Simulation summary

- TaAlRu4 (space group F-43m): HSE06 volume of the unit cell (24 atoms) 356.0 Å³
- Sr2CoZnO2Se2 (space group P3m1): PBEsol volume of the conventional unit cell (8 atoms) 157.7 Å³
- YMn2Co4Ge6 (space group Cmmm): r²SCAN volume of the conventional unit cell (Z = 2) 367.6 Å³
- CuSiO3 (space group Ibam): PBE unit cell volume (40 atoms) 481.2 Å³
- La3Al15Zr5O37 (space group Cc): MACE-MPA-0 (machine-learned potential) unit cell volume (240 atoms) 2763 Å³
- La3In2Ge4 (space group C2/m): PBEsol cell volume V 438.4 Å³, number of formula units Z 2
- Au3Cd (space group I4/mmm): PBEsol unit cell volume 140.0 Å³, number of atoms in the cell 8, volume per atom 17.50 Å³
- In3UBr7 (space group P1): r2SCAN+U unit cell volume (Z = 1) 393.7 Å³, volume per atom 35.79 Å³